DFT results

Crystal & Space group & System & Method & Remark & Result & expt. \\
\hline
Na3BO3 & P63/m & - & DFT-HSE06 & - & calculated band gap 4.45 eV & - \\
PdPt2Si2 & No. 127 & - & mBEEF & - & E_form -0.55 eV atom⁻¹ & - \\
CaYb(CN2)I2 & Cm & - & r2SCAN+rVV10 & - & calculated SOC-corrected minimum direct gap 0.60 eV & - \\
cubic LaAlO3(110) on a trigonal Ag2BaS2(0001) substrate & - & - & r2SCAN+rVV10 & - & ideal work of separation 0.740 J/m^2; d_min (film–substrate) 2.26 Å; interfacial dipole shift -0.0807 eV & - \\
Ba2IrSr6 & No. 225 & - & DFT-r2SCAN & - & number of electrons in occupied 5p states per Ba atom 6.0; centroid of the occupied Ba 5p PDOS (E_F = 0) -14.79 eV; number of electrons in occupied 5d states per Ir atom 8.9; centroid of the occupied Ir 5d PDOS (E_F = 0) -1.81 eV & - \\
In2Se5Te & No. 1 & - & r2SCAN+rVV10 & - & mean atomic volume 28.4 Å^3/atom & - \\
Ca3Ga2P4 & No. 15 & - & DFT-r2SCAN & - & modulus of rigidity 37.0 GPa; Young's modulus E 92.2 GPa; transverse contraction ratio 0.25; crystal density 3.18 g cm⁻³; bulk modulus B 59.6 GPa; A^U 0.34 & density 3.174 g/cm³ (monoclinic, single crystal, 200 K, X-ray density) \\
Al4Ni2TiW & No. 25 & - & r2SCAN-L & - & E_form -0.30 eV atom⁻¹ & - \\
Ag2CdGeO4 & No. 82 & - & HSE06 with spin–orbit coupling & - & intrinsic conductivity per unit relaxation time (σ/τ) at T = 600 K 0.0014 ×10¹⁸ per Ω m s; intrinsic conductivity per unit relaxation time (σ/τ) at T = 900 K 0.037 ×10¹⁸ per Ω m s & - \\
Ba2Cd2P3 & No. 12 & - & r2SCAN+rVV10 & - & energy above the convex hull 0.0 meV atom⁻¹; atomisation energy per atom 3.45 eV atom⁻¹; crystal density 5.27 g cm⁻³ & - \\
α-quartz O2Si & - & complex formed by a Zr substitutional on Si and a B substitutional on Si (Zr(Si)–B(Si)) & DFT-HSE06 & - & binding energy E_b (B(Si)^{0} + Zr(Si)^{0} ⇌ (B(Si)–Zr(Si))^{0}, positive if bound) 0.48 eV; binding energy E_b (B(Si)^{-1} + Zr(Si)^{0} ⇌ (B(Si)–Zr(Si))^{-1}, positive if bound) 0.31 eV & - \\
AgCl6OsRb & No. 1 & - & r2SCAN+rVV10 shifted to the HSE06 gap & - & refractive index n at 31° from [100] (λ = 589 nm) 1.94; n at 589 nm along the indicatrix axis 46° from the crystallographic c axis 1.99; RI at 589 nm (vibration direction 40° from b) 2.20 & - \\
PSbZr2 & No. 194 & - & DFT-r2SCAN & - & free-carrier plasma frequency 2.5 eV; square root of the mean-square Fermi velocity 0.44 ×10⁶ m/s; ω_log 18 meV; root-mean-square phonon energy ħω_2 weighted by electron–phonon coupling 24 meV; product λ⟨ω²⟩ of electron-phonon coupling strength and mean-square phonon energy 87 meV²; phonon energy at which the cumulative electron-phonon coupling λ(ω) reaches half its total 20 meV & - \\
IrLiNbTl & No. 216 & - & SCAN & - & calculated band gap 1.10 eV & - \\
Ge2HfZr2 & No. 156 & - & MACE-MPA-0 (machine-learned potential) & - & E_form -0.25 eV atom⁻¹ & - \\
Ba3CaBi2O9 & P-3m1 & - & DFT-r2SCAN & has imaginary modes; without LO-TO splitting & highest phonon wavenumber at q = 0 (without LO–TO splitting) 708 cm-1 & - \\
LaTiPd6 & P4/mmm & - & DFT-r2SCAN & - & colour parameter L* 79; CIE a* 5; CIELAB b* 0.00; CIELAB chroma 5 & - \\
melt-quenched amorphous 42.9Ta2O5–57.1HfO2 (mol%) & - & - & r2SCAN with HSE06's shift & a learned potential made the glass & calculated Tauc gap 4.648 eV; refractive index at 633 nm 2.117 & - \\
IK2NiO6 & No. 12 & - & DFT-r2SCAN & - & effective mass of electrons 6.30 m₀ & - \\
S3Se3Sn2Ti & No. 156 & at 1 GPa & r2SCAN+rVV10 & - & ΔV/V_0 -3.100 % & - \\
BaO8SbV2 & No. 147 & - & r2SCAN+U & - & DOS(E_F) (with SOC) 0.20 per eV per atom & - \\
Cl9Cs3InV2 & No. 12 & - & r2SCAN+U+rVV10 & - & first-neighbor distance r(V–Cl) 2.38 Å; first-neighbor distance r(In–Cl) 2.91 Å; first-neighbor distance r(Cs–Cl) 3.58 Å & - \\
Hf2MnPt4V & No. 65 & - & DFT-HSE06 & without LO-TO splitting & highest phonon wavenumber at q = 0 (without LO–TO splitting) 236 cm-1 & - \\
LiS6Tl3Zr2 & No. 12 & - & DFT-r2SCAN & - & r2SCAN gap without SOC 1.26 eV & - \\
Ag2Cl6Hf & No. 162 & - & r2SCAN+rVV10 & - & calculated band gap 2.91 eV & - \\
cubic ZnS(100)/t-HfO2(001), coincidence cell 2 & - & - & r2SCAN+rVV10 with HSE06 band edges & - & valence-band edge of ZnS above that of HfO2 3.14 eV; conduction-band edge of ZnS above that of HfO2 0.236 eV & - \\
Fe2N & No. 2 & - & DFT-r2SCAN & - & average net Bader charge per Fe atom 0.76 e; average net Bader charge per N atom -1.53 e & - \\
MgAg3Ga7 & P3m1 & - & DFT-r2SCAN & - & reflectance at 450 nm 83 %; reflectance at 550 nm 84 %; reflectance at 633 nm 83 %; reflectance at 650 nm 83 % & - \\
AuLaZn2 & No. 63 & (001) face, 13.5 Å film & BEEF-vdW & - & WF 4.04 eV & - \\
Fm-3m RbBr(110) on I-42d CdSnAs2(110) & - & - & r2SCAN+rVV10 & - & ideal work of separation 0.29 J/m^2; d_min (film–substrate) 2.72 Å; interfacial dipole shift -1.32 eV & - \\
C6H8NNaO5 & No. 46 & - & r2SCAN+rVV10 & - & number of electrons in occupied 2p states per C atom 2.7; carbon 2p band centre (filled states only, valence band top at zero) -4.86 eV; number of electrons in occupied 2p states per O atom 4.7; oxygen 2p band centre (filled states only, valence band top at zero) -3.82 eV; number of electrons in occupied 2p states per N atom 1.9; nitrogen 2p band centre (filled states only, valence band top at zero) -8.02 eV & - \\
BaIn2N2Sr & No. 74 & - & DFT-r2SCAN & - & average distance from Ba to its 5 nearest neighbors 2.812 Å & - \\